First-principles data

Calculations on Y2Pt6B in No. 164 with r²SCAN yield an interband ε2 (0.5 eV) of 11, an interband ε2 (0.75 eV) of 29, an interband ε2 (1 eV) of 29, an interband ε2 (1.25 eV) of 23, an interband ε2 (1.5 eV) of 25 and an interband ε2 (2 eV) of 20.
Calculations on HoRu2SiC in No. 63 with r²SCAN yield an interband ε2 (0.5 eV) of 63, an interband ε2 (0.75 eV) of 36, an interband ε2 (1 eV) of 28, an interband ε2 (1.25 eV) of 21, an interband ε2 (1.5 eV) of 18 and an interband ε2 (2 eV) of 18.
Calculations on HfCu7Al5 in Imm2 with r²SCAN yield an interband ε2 (3 eV) of 14 and an interband ε2 (5 eV) of 8.4.
Calculations on YbRu2P2 in No. 139 with r²SCAN yield an interband ε2 (0.5 eV) of 39, an interband ε2 (0.75 eV) of 46, an interband ε2 (1 eV) of 23, an interband ε2 (1.25 eV) of 20, an interband ε2 (1.5 eV) of 16 and an interband ε2 (2 eV) of 16.
Calculations on Ba4Ge5Si2 in No. 10 with r²SCAN yield an interband ε2 (3 eV) of 11 and an interband ε2 (5 eV) of 7.5.
Calculations on La5MgAl4 in No. 123 with r²SCAN yield an interband ε2 (0.5 eV) of 32, an interband ε2 (0.75 eV) of 33, an interband ε2 (1 eV) of 40, an interband ε2 (1.25 eV) of 52, an interband ε2 (1.5 eV) of 38 and an interband ε2 (2 eV) of 22.
Calculations on CaAg2Al in No. 62 with r²SCAN yield an interband ε2 (3 eV) of 6.6 and an interband ε2 (5 eV) of 5.2.
Calculations on Ag5PdSe5 in No. 12 with r²SCAN yield an interband ε2 (3 eV) of 5.5 and an interband ε2 (5 eV) of 7.5.
Calculations on SrGaGe in P63/mmc with r²SCAN yield an interband ε2 (0.5 eV) of 6.5, an interband ε2 (0.75 eV) of 21, an interband ε2 (1 eV) of 13, an interband ε2 (1.25 eV) of 12, an interband ε2 (1.5 eV) of 11 and an interband ε2 (2 eV) of 12.
Calculations on Ca2ZrTaN4 in P2/m with r²SCAN yield an interband ε2 (3 eV) of 6.0 and an interband ε2 (5 eV) of 3.0.
With r²SCAN, we obtain for CrMnNi4Sn2 in No. 166 an interband ε2 (0.5 eV) of 56, an interband ε2 (0.75 eV) of 26, an interband ε2 (1 eV) of 17, an interband ε2 (1.25 eV) of 18, an interband ε2 (1.5 eV) of 13 and an interband ε2 (2 eV) of 15.
With r²SCAN, we obtain for MgNi2Al in No. 225 an interband ε2 (3 eV) of 9.1 and an interband ε2 (5 eV) of 6.2.